Simulation summary

[r2SCAN] orthorhombic Y-Au compound YAu2 (space group #63): electric field gradient V_zz at Y = -1.20 ×10²¹ V/m², asymmetry parameter of the electric field gradient at Y = 0.80
[r2SCAN] trigonal Ti-Ga compound Ti7Ga2 (space group #164): electric field gradient V_zz at Ga = 3.00 ×10²¹ V/m², asymmetry parameter of the electric field gradient at Ga = 0.00, absolute value of eQV_zz/h at the gallium nucleus = 12.4 MHz, highest Ga NQR frequency = 6.21 MHz
[r2SCAN+rVV10] monoclinic Tl3BiPo (space group #11): electric field gradient V_zz at Bi = -55.5 ×10²¹ V/m², asymmetry parameter of the electric field gradient at Bi = 0.27, absolute value of eQV_zz/h at the bismuth nucleus = 566 MHz, highest Bi NQR frequency = 93.8 MHz, electric field gradient V_zz at Po = 15.3 ×10²¹ V/m², asymmetry parameter of the electric field gradient at Po = 0.57
[r2SCAN] monoclinic La-Rh-Ir compound La12Rh2Ir5 (space group #12): electric field gradient V_zz at Rh = -5.89 ×10²¹ V/m², asymmetry parameter of the electric field gradient at Rh = 0.77
[r2SCAN+U] monoclinic KVHSe2O7 (space group #11): electric field gradient V_zz at Se = -34.9 ×10²¹ V/m², asymmetry parameter of the electric field gradient at Se = 0.02
[r2SCAN+rVV10] rhombohedral AlTe (aluminium monotelluride) (space group #166): electric field gradient V_zz at Al = -3.48 ×10²¹ V/m², asymmetry parameter of the electric field gradient at Al = 0.00, absolute value of eQV_zz/h at the aluminum nucleus = 12.3 MHz, highest Al NQR frequency = 3.70 MHz, electric field gradient V_zz at Te = -14.4 ×10²¹ V/m², asymmetry parameter of the electric field gradient at Te = 0.00
[r2SCAN] cubic Sr2ZrNbO6 (strontium zirconium niobium oxide) (space group #225): electric field gradient V_zz at Sr = 0.00 ×10²¹ V/m², electric field gradient V_zz at Zr = 0.00 ×10²¹ V/m², electric field gradient V_zz at Nb = 0.00 ×10²¹ V/m², electric field gradient V_zz at O = -1.43 ×10²¹ V/m², asymmetry parameter of the electric field gradient at O = 0.00, absolute value of eQV_zz/h at the oxygen nucleus = 0.886 MHz
[r2SCAN+rVV10] monoclinic RbNaCd3S4 (rubidium sodium cadmium sulfide) (space group #8): electric field gradient V_zz at Rb = 3.32 ×10²¹ V/m², asymmetry parameter of the electric field gradient at Rb = 0.78, absolute value of eQV_zz/h at the rubidium nucleus = 10.7 MHz, highest Rb NQR frequency = 5.88 MHz, electric field gradient V_zz at Na = 1.59 ×10²¹ V/m², asymmetry parameter of the electric field gradient at Na = 0.33
[r2SCAN+rVV10] Ba3GaAs (space group C2/m): electric field gradient V_zz at Ga = -1.12 ×10²¹ V/m², asymmetry parameter of the electric field gradient at Ga = 0.32, absolute value of eQV_zz/h at the gallium nucleus = 4.65 MHz, highest Ga NQR frequency = 2.36 MHz, electric field gradient V_zz at As = 2.86 ×10²¹ V/m², asymmetry parameter of the electric field gradient at As = 0.71
[r2SCAN] CaMg2SbN (space group P4/mmm): electric field gradient V_zz at N = -4.24 ×10²¹ V/m², asymmetry parameter of the electric field gradient at N = 0.00, absolute value of eQV_zz/h at the nitrogen nucleus = 2.10 MHz, highest N NQR frequency = 1.57 MHz
[r2SCAN] orthorhombic La-Ni-Pd compound La4NiPd3 (space group #25): electric field gradient V_zz at Ni = -2.65 ×10²¹ V/m², asymmetry parameter of the electric field gradient at Ni = 0.26, absolute value of eQV_zz/h at the nickel nucleus = 10.4 MHz, highest Ni NQR frequency = 5.25 MHz
[r2SCAN] YNiC (space group P42/mmc): electric field gradient V_zz at C = -2.50 ×10²¹ V/m², asymmetry parameter of the electric field gradient at C = 0.01